Task: estimate the r2SCAN+rVV10 result for cubic TiN(100)/cubic Co2MnSn(100).
Answer: ideal work of separation (W_sep) 4.48 J m⁻², shortest interfacial contact distance 1.89 Å and Φ(TiN) − Φ(Co2MnSn) -1.52 eV

Task: estimate the r2SCAN+rVV10 result for NiAl(110) bonded to ZrO2(111) (baddeleyite structure) (remark: this method failed a lab check: a work of adhesion's change between two substrates).
Answer: separation work 1.16 J m⁻², work of adhesion Wad (at most 2γ_metal) 1.16 J m⁻² and contact angle 115 deg

Task: estimate the r2SCAN+rVV10 result for rhombohedral Pd20Te7(01-12)/cubic Ge(100) (remark: this method failed a lab check: work of separation).
Answer: ideal work of separation (W_sep) 1.97 J m⁻²

Q: What does r2SCAN+rVV10 give for hexagonal AlN(0001)A/rhombohedral Ca2Pt3O8(0001)?
A: The ideal work of separation (W_sep) is 2.56 J m⁻², the shortest interfacial contact distance is 1.87 Å and the interface dipole potential step ΔV is 2.15 eV.

Task: estimate the r2SCAN+rVV10 result for HfO2(110) [Pca2_1]/orthorhombic BaTiO3(010).
Answer: ideal work of separation (W_sep) 1.83 J m⁻², shortest interfacial contact distance 1.95 Å and interface dipole potential step ΔV -0.57 eV

Q: What does r2SCAN+rVV10 give for tetragonal NbPd3(112)/hexagonal V2AlC(0001)?
A: The ideal work of separation (W_sep) is 5.23 J m⁻², the shortest interfacial contact distance is 2.71 Å and the Φ(NbPd3) − Φ(V2AlC) is -0.06 eV.

Task: estimate the r2SCAN+rVV10 result for Ta(110) on Ta2C(01−11) (anti-CdI2 structure).
Answer: separation work 4.52 J m⁻², work of adhesion Wad (at most 2γ_metal) 4.52 J m⁻², contact angle 54.6 deg and interface distance d_int 2.13 Å

Q: What does r2SCAN+rVV10 give for cubic BaMoO3(100)/tetragonal LaOBr(001) (remark: this method failed a lab check: work of separation)?
A: The ideal work of separation (W_sep) is 0.690 J m⁻².

Q: What does r2SCAN+rVV10 give for P-421c Pd4Se(001) on I41/a CaWO4(001) (remark: this method failed a lab check: work of separation)?
A: The ideal work of separation (W_sep) is 0.939 J m⁻².

Q: What does r2SCAN+rVV10 give for orthorhombic CrB4(001)/cubic ThN(111)?
A: The ideal work of separation (W_sep) is 3.74 J m⁻², the shortest interfacial contact distance is 2.58 Å and the Φ(CrB4) − Φ(ThN) is 1.10 eV.

Q: What does r2SCAN+rVV10 give for Fm-3m Cu(100) on I41/amd In2S3(001) (remark: this method failed a lab check: work of separation)?
A: The ideal work of separation (W_sep) is 1.27 J m⁻².

Q: What does r2SCAN+rVV10 give for cubic Ca2Ta2O7(110)/cubic CdS(110)?
A: The ideal work of separation (W_sep) is 0.43 J m⁻², the shortest interfacial contact distance is 2.26 Å and the interface dipole potential step ΔV is -0.29 eV.

Q: What does r2SCAN+rVV10 give for P-4m2 AlGaAs2(100) [zincblende (110)] on P-4m2 AlInP2(112) [zincblende (110)], fit 3?
A: The ideal work of adhesion is 2.03 J m⁻², the shortest interfacial contact distance is 2.36 Å and the interfacial dipole shift is 0.02 eV.

Q: What does r2SCAN+rVV10 give for Fm-3m Cu(100) on C2/m Ni3Sn4(100)?
A: The ideal work of separation (W_sep) is 2.64 J m⁻², the shortest interfacial contact distance is 2.40 Å and the Φ(Cu) − Φ(Ni3Sn4) is 0.279 eV.

Q: What does r2SCAN+rVV10 give for hexagonal AlN(10-10)/monoclinic As2Te3(100)?
A: The ideal work of separation (W_sep) is 0.373 J m⁻², the shortest interfacial contact distance is 2.68 Å and the interface dipole potential step ΔV is 0.372 eV.

Task: estimate the r2SCAN+rVV10 result for rhombohedral Zr3O(0001)/hexagonal YSi2(10-10).
Answer: ideal work of separation (W_sep) 3.70 J m⁻², shortest interfacial contact distance 2.60 Å and Φ(Zr3O) − Φ(YSi2) -0.20 eV